{"formula": "LaMgBi3", "sg": "Pbcm", "xc": "r2SCAN+rVV10", "Fermi-level density of states g(E_F) in the presence of SOC [per eV per atom]": 0.49}
{"formula": "ordered LaMg0.5Zn1.5", "sg": "P-3m1", "xc": "r2SCAN", "ε″ (interband, 3 eV)": 8.6, "ε″ (interband, 5 eV)": 5.8}
{"formula": "MgGa2Te2Se2", "sg": "C2", "xc": "HSEsol", "cell volume per atom [Å^3/atom]": 28.1}
{"formula": "Ba3Sc2O7", "sg": "I4/mmm", "xc": "r2SCAN", "orbital-resolved DOS at E_F for Ba 5d (eV⁻¹ per Ba atom)": 0.060, "orbital-resolved DOS at E_F for Sc 3d (eV⁻¹ per Sc atom)": 0.038, "orbital-resolved DOS at E_F for O 2p (eV⁻¹ per O atom)": 1.02}
{"formula": "Tl2NiInF6", "sg": "Fm-3m", "xc": "r2SCAN+U", "effective DOS N_v (T = 300 K) [cm^-3]": 1.6e+20}
{"formula": "Sc2SnSe2S2", "sg": "Cm", "xc": "PBEsol", "Voigt–Reuss–Hill shear modulus [GPa]": 25.92, "isotropic Young's modulus in the Voigt–Reuss–Hill (VRH) scheme [GPa]": 66.48, "frequency of the highest optical mode at Γ in the computed cell [cm⁻¹]": 313.8, "energy of mixing ΔE_mix (reference states: Sc2SnSe4 and Sc2SnS4, both in space group C2/m) [meV atom⁻¹]": 0.295, "ν_H": 0.282, "longitudinal wave velocity of the polycrystalline aggregate [km s⁻¹]": 4.487}
{"formula": "copper zinc germanium sulfide", "sg": "Aem2", "xc": "revM06", "theoretical band-gap energy [eV]": 3.29, "measured": "Cu2ZnGeS4 (wurtz-stannite, Pmn21): band gap 2.25 eV (direct)"}
{"formula": "Sr2TmNbO6", "sg": "Imm2", "xc": "r2SCAN", "shortest Nb–O distance [Å]": 1.95, "shortest Tm–O distance [Å]": 2.13, "shortest Sr–O distance [Å]": 2.68}
{"formula": "Hg2Pt2Ga", "sg": "Immm", "xc": "r2SCAN", "D_calc [g/cm^3]": 15.10, "⟨d_NN⟩ [Å]": 2.651, "a [Å]": 3.991, "b lattice parameter [Å]": 5.590, "c lattice constant [Å]": 8.490, "average distance from the Hg site to its 15 nearest neighbors [Å]": 3.213}
{"formula": "beta-InSe", "sg": "P63/mmc", "case": "Co substituting for Se, 25% Co", "xc": "PBEsol0", "remark": "doubtful", "net spin magnetisation per cell [Bohr magnetons]": 0.000, "maximum atom-resolved spin moment [Bohr magnetons]": 0.000}
{"formula": "TiGe3C4", "sg": "R3m", "xc": "PBEsol", "low-frequency dielectric constant": 15.5}
{"formula": "Rb3Be2F8", "sg": "R-3m", "xc": "HSE06", "size of the largest magnetic moment inside any fluorine atomic sphere [Bohr magnetons]": 0.17}
{"formula": "cubic boron arsenide", "sg": "F-43m", "xc": "r2SCAN", "hull distance [meV atom⁻¹]": 19, "cohesive energy E_c [eV per atom]": 4.63, "D_calc [g/cm^3]": 5.20, "measured": "density 5.22 g/cm³"}
{"formula": "Ca2Co2GeN", "sg": "Immm", "xc": "r2SCAN", "shear modulus G [GPa]": 40, "Young's modulus of elasticity [GPa]": 104}
{"formula": "Pb4Sn2Sb2O13", "sg": "Imm2", "xc": "r2SCAN", "theoretical minimum direct band gap [eV]": 2.23, "theoretical band gap including spin-orbit coupling [eV]": 1.62}
{"formula": "GaZr2(PO4)3", "sg": "R-3c", "case": "(11-20) surface, ending in 2 O over half a plane of O, P, half a plane of O, 2 P, 2 O and 4 O", "xc": "r2SCAN", "surface energy σ [J m-2]": 1.36}